{"compound": "Al4Nb5", "space_group": "P6_3/mcm", "method": "r2SCAN", "worst-axis ρ0λ [×10⁻¹⁶ Ω m²]": 24.0}
{"compound": "Ag3Ca2", "space_group": "R-3m", "method": "r2SCAN", "worst-axis ρ0λ [×10⁻¹⁶ Ω m²]": 16.7}
{"compound": "Ga2InPd2Sc", "space_group": "P-3m1", "method": "r2SCAN", "worst-axis ρ0λ [×10⁻¹⁶ Ω m²]": 11.0}
{"compound": "ZnCo2Mn", "space_group": "P4/mmm", "method": "r2SCAN", "worst-axis ρ0λ [×10⁻¹⁶ Ω m²]": 46.4}
{"compound": "AlZnFe14", "space_group": "P4/mmm", "method": "r2SCAN", "worst-axis ρ0λ [×10⁻¹⁶ Ω m²]": 11.0, "transport spin polarization Pt [%]": 68}
{"compound": "GaPtMg6", "space_group": "I4/mmm", "method": "r2SCAN", "worst-axis ρ0λ [×10⁻¹⁶ Ω m²]": 21.0}
{"compound": "PtNi3Ca2Si4", "space_group": "P-4m2", "method": "r2SCAN", "worst-axis ρ0λ [×10⁻¹⁶ Ω m²]": 50.6}
{"compound": "NbCoTe2", "space_group": "Cmce", "method": "r2SCAN+rVV10", "worst-axis ρ0λ [×10⁻¹⁶ Ω m²]": 162}
{"compound": "Zn4Ba4N", "space_group": "I4/mmm", "method": "r2SCAN", "worst-axis ρ0λ [×10⁻¹⁶ Ω m²]": 17.9}
{"compound": "Sn3AuCa4", "space_group": "P4/mmm", "method": "r2SCAN", "worst-axis ρ0λ [×10⁻¹⁶ Ω m²]": 68.2}
{"compound": "Sr2IrAuAl4", "space_group": "Amm2", "method": "r2SCAN", "worst-axis ρ0λ [×10⁻¹⁶ Ω m²]": 24.7}
{"compound": "Pd6Ti5Hf", "space_group": "Cmmm", "method": "r2SCAN", "worst-axis ρ0λ [×10⁻¹⁶ Ω m²]": 11.6, "transport spin polarization Pt [%]": 5}
{"compound": "ZnCuCa", "space_group": "Imm2", "method": "r2SCAN", "worst-axis ρ0λ [×10⁻¹⁶ Ω m²]": 18.4}
{"compound": "TiNi12Sn3", "space_group": "P4/mmm", "method": "r2SCAN", "worst-axis ρ0λ [×10⁻¹⁶ Ω m²]": 35.6}
{"compound": "Ir2Rh2CoCa2B4", "space_group": "Fmmm", "method": "r2SCAN", "worst-axis ρ0λ [×10⁻¹⁶ Ω m²]": 28.7}
{"compound": "CuTa2P", "space_group": "P2_1/m", "method": "r2SCAN", "worst-axis ρ0λ [×10⁻¹⁶ Ω m²]": 35.2}
{"compound": "Mg2Ag3Ga3", "space_group": "Pmmm", "method": "r2SCAN", "worst-axis ρ0λ [×10⁻¹⁶ Ω m²]": 11.1}
{"compound": "Co5NbSc2B2", "space_group": "P4/mbm", "method": "r2SCAN", "worst-axis ρ0λ [×10⁻¹⁶ Ω m²]": 35.8, "transport spin polarization Pt [%]": 76}
{"compound": "Rh2NpGe2", "space_group": "I4/mmm", "method": "r2SCAN", "worst-axis ρ0λ [×10⁻¹⁶ Ω m²]": 24.8, "transport spin polarization Pt [%]": -18}
{"compound": "Al6Ga5Ag", "space_group": "C2/m", "method": "r2SCAN", "worst-axis ρ0λ [×10⁻¹⁶ Ω m²]": 8.35}
{"compound": "MoNiPt2", "space_group": "I4/mmm", "method": "r2SCAN", "worst-axis ρ0λ [×10⁻¹⁶ Ω m²]": 13.8, "transport spin polarization Pt [%]": 6}
{"compound": "Al3MgY6", "space_group": "P2_1/m", "method": "r2SCAN", "worst-axis ρ0λ [×10⁻¹⁶ Ω m²]": 57.5}
{"compound": "Pt2MgCa", "space_group": "Pmmm", "method": "r2SCAN", "worst-axis ρ0λ [×10⁻¹⁶ Ω m²]": 19.3}
{"compound": "SnIn3Au4", "space_group": "I4/mmm", "method": "r2SCAN", "worst-axis ρ0λ [×10⁻¹⁶ Ω m²]": 9.56}